Computed values

Task: estimate the r2SCAN result for lithium platinum hydride (Li5Pt2H12) (R-3m).
Answer: unit cell volume (hexagonal axes, Z = 3) 599.1 Å³